Computed values

When wolframite-type magnesium wolframate is calculated with HSE06, the cell volume V is 131.3 Å³ and the number of formula units Z is 2.
We ran PET-OMat-S (machine-learned potential) on CoCuAl4 [R-3m] and found that its cell volume V (hexagonal axes) is 281.2 Å³ and its number of atoms in the cell is 18.